compound; symmetry; case; functional; cleavage energy [J m⁻²]
Bi2 In1 Se4; R-3m, rhombohedral; 2D slab, 1 layer; LDA+SOC; 0.38
Ga2Te5 (digallium pentatelluride); Cmc21, orthorhombic; 2D slab, 1 layer; SevenNet-l3i5+D3(BJ) (machine-learned potential); 0.36